Crystal & Symmetry & Case & Theory & Remark & Result \\
\hline
skippenite (Bi2TeSe2) & R-3m & Se on Te's site & HSE06 & - & E(2+/0) - E$_{VBM}$ 0.18 eV; E$_{CBM}$ - E(2+/0) 1.02 eV \\
Sr2Ir2Al & Immm & - & r2SCAN & - & ε″ (interband, 3 eV) 11; ε″ (interband, 5 eV) 4.8 \\
trigonal Na$_{3}$AmSb$_{2}$ & P$\bar{3}$m1 & 121Sb Mössbauer spectroscopy & r2SCAN+rVV10 & - & Sb isomer shift δ (vs. InSb) 0.88 mm/s; Sb Mössbauer quadrupole coupling constant e²qQ -3.65 mm/s; electric field gradient (EFG) V$_{zz}$ at antimony nuclei 8.34 ×10²¹ V/m²; η$_{Q}$(Sb) 0.00 \\
orthorhombic Zn$_{2}$Cd$_{3}$Se$_{2}$Te$_{3}$ & Imm2 & at p = 2 GPa & PBEsol+D3(BJ) & - & atomic volume 27.7 Å3/atom \\
LuTiO$_{3}$ perovskite & - & - & r2SCAN+U & - & crystal density 7.97 g/cm^3; ΔE vs. competing phases -10 meV atom⁻¹ \\
hexagonal ZrCo$_{6}$Ge$_{6}$ & P6/mmm & (20$\bar{2}$1) surface, without spin polarization & r2SCAN & - & surface energy per unit area 1.73 J/m2 \\
Sr3Zn2In & P4/mmm & - & r2SCAN & - & ε″ (interband, 0.5 eV) 65; ε″ (interband, 0.75 eV) 36; ε″ (interband, 1 eV) 18; ε″ (interband, 1.25 eV) 13; ε″ (interband, 1.5 eV) 13; ε″ (interband, 2 eV) 12 \\
orthorhombic K$_{3}$CuSn$_{4}$ & Pmmn & 119Sn Mössbauer spectroscopy & r2SCAN & - & site-averaged isomer shift δ$_{IS}$ (CaSnO$_{3}$ or SnO$_{2}$ reference) 2.29 mm/s \\
triclinic K$_{2}$TlRuCl$_{6}$ & P$\bar{1}$ & - & r2SCAN+rVV10 & - & Ru–Cl nearest-neighbor distance 2.34 Å; Tl–Cl nearest-neighbor distance 3.01 Å; K–Cl nearest-neighbor distance 3.13 Å \\
cubic ZrCu$_{4}$Cd & F$\bar{4}$3m & - & MACE-MPA-0 (machine-learned potential) & - & bulk elastic modulus 125 GPa \\
NaBiCd2O4 & I-4m2 & - & r2SCAN & - & Cd–O nearest-neighbor distance 2.28 Å; Bi–O nearest-neighbor distance 2.36 Å; Na–O nearest-neighbor distance 2.39 Å \\
monoclinic CsAlP$_{2}$S$_{7}$ & C2 & - & r2SCAN+rVV10 shifted to the HSE06 gap & - & photon energy at which the direct absorption coefficient reaches 1 μm⁻¹ 3.83 eV; computed excess of the optical onset over the energy gap 0.15 eV; photon energy at which the direct absorption coefficient reaches 10 μm⁻¹ 4.04 eV; linear absorption coefficient (direct transitions, 589 nm) 0.00 per μm; ideal solar cell efficiency for a 0.5 μm thick absorber with direct absorption only 0.3 % \\
a-Nb$_{21.6}$Al$_{9.7}$O$_{68.7}$ & - & - & r2SCAN with HSE06's shift & a learned potential made the glass & computed optical band gap (Tauc) 4.292 eV; real part of the refractive index at 633 nm 1.992 \\
Sr2ZnSnS5 & Cmc21 & - & r2SCAN & - & electron DOS effective mass 0.30 m₀; electron effective density of states (Nc) at room temperature 4.1e+18 per cm³; energy separation to the next conduction band 0.51 eV; hole mass 0.84 m₀; hole DOS effective mass 0.94 m₀; N$_{v}$ at room temperature 2.3e+19 per cm³ \\
trigonal ZrSnPt$_{3}$Se$_{10}$ & P3m1 & under biaxial strain of +1.6% in the (0001) plane & HSE06+D3(BJ) & - & atomic volume 21.4 Å3/atom \\
tetragonal Ba$_{4}$Ga$_{6}$Al$_{8}$SiGe & I$\bar{4}$2m & - & r2SCAN+D3(BJ) & doubtful & average DOS within approximately ±0.4 eV of the Fermi level 0.195 states/eV per atom \\
rhombohedral K$_{8}$I$_{3}$Br$_{4}$Cl & R$\bar{3}$m & - & r2SCAN+rVV10 & - & energy above the hull (EAH) 16 meV atom⁻¹; cohesive energy 3.08 eV/atom; crystal density 2.91 g/cm^3; energy of formation including the spin-orbit interaction -1.888 eV/atom \\
orthorhombic Y$_{2}$Ni$_{8}$SnGe & Immm & - & r2SCAN & - & formation enthalpy -0.42 eV/atom \\
monoclinic Sr$_{2}$LaNp$_{3}$N$_{8}$ & Cm & - & HSE06 & - & computed VBM–CBM gap 1.74 eV \\
tetragonal KBa$_{2}$Nb$_{3}$O$_{10}$ & P4/mmm & - & r2SCAN & - & r2SCAN band gap before spin-orbit correction 1.95 eV \\
orthorhombic tridymite (SiO$_{2}$) & C222$_{1}$ & under biaxial strain of +0.5% in the (001) plane & r2SCAN & - & lowest zone-centre optic mode frequency (negative when imaginary) 50.67 cm-1 \\
rhombohedral Au$_{3}$NbS$_{3}$Te & R3m & - & r2SCAN & - & formation enthalpy -0.41 eV/atom \\
orthorhombic RbRhUSe$_{3}$ & Cmcm & - & r2SCAN+rVV10 & - & net magnetic moment μ 0.00 Bohr magnetons per atom \\
orthorhombic CoPO$_{4}$ & C222$_{1}$ & - & r2SCAN+U & - & electron DOS effective mass 11 m₀; electron effective density of states (Nc) at room temperature 9.2e+20 per cm³; gap to the next-higher conduction band in the same spin channel 0.62 eV; hole mass 3.3 m₀; hole DOS effective mass 4.5 m₀; N$_{v}$ at room temperature 2.4e+20 per cm³ \\
Ca3Al2As4 & C2/c & La on Ca's site, site 8f at 0.12 0.37 0.98, in the growth that favours it most & r2SCAN with HSE06 band edges & further charges may be stable & defect formation energy at the valence band maximum (q = +1) -0.17 eV \\
monoclinic AlPO$_{4}$ & P2$_{1}$ & - & r2SCAN & - & lowest zone-centre optic mode frequency (negative when imaginary) 44.69 cm-1 \\
monoclinic Ba$_{5}$InSe$_{6}$ & C2/m & - & r2SCAN+rVV10 shifted to the HSE06 gap & - & computed excess of the optical onset over the energy gap 0.06 eV; photon energy at which the direct absorption coefficient reaches 10 μm⁻¹ 0.65 eV; linear absorption coefficient (direct transitions, 589 nm) 9.8 per μm; ideal solar cell efficiency for a 0.5 μm thick absorber with direct absorption only 7.8 % \\
tetragonal ZrSiO$_{4}$ & I4$_{1}$/amd & Al–N defect pair (Al$_{Si}$–N$_{O}$) & PBE0 & the host may rearrange around Al_Si–N_O(+2) & E(3+/2+) - E$_{VBM}$ 2.44 eV; E(2+/−) - E$_{VBM}$ 2.65 eV \\
tetragonal Sc$_{2}$Pt$_{9}$Sb & P4/mmm & - & r2SCAN & - & ε″ (interband, 0.5 eV) 25; ε″ (interband, 0.75 eV) 39; ε″ (interband, 1 eV) 39; ε″ (interband, 1.25 eV) 33; ε″ (interband, 1.5 eV) 32; ε″ (interband, 2 eV) 29 \\
Ba8As5I & I-4 & - & r2SCAN+rVV10 & - & electric field gradient (EFG) V$_{zz}$ at iodine nuclei 3.04 ×10²¹ V/m²; η$_{Q}$(I) 0.00; I quadrupolar coupling constant C$_{Q}$ (absolute value) 50.5 MHz; highest I NQR frequency 15.2 MHz \\
PbFe3(P2O7)2 & P21/c & - & r2SCAN+U and HSE06 & - & frequency of the strongest IR mode 1144 cm-1; highest infrared intensity among the vibrational modes 1596 km/mol; ΣI_IR 16238 km/mol; highest polar longitudinal optical phonon frequency 1218 cm-1 \\
trigonal Zr$_{10}$Sn$_{7}$ & P$\bar{3}$1m & - & r2SCAN & - & ħω_p 2.17 eV; rms Fermi velocity ⟨v_F²⟩^(1/2) 2.74 ×10⁵ m/s; figure of merit ρ$_{0λ}$ 30.8 ×10⁻¹⁶ Ω m²; minimum plasma energy ħω_p 1.60 eV; maximum plasma energy ħω_p 2.99 eV; best-axis ρλ 17.7 ×10⁻¹⁶ Ω m² \\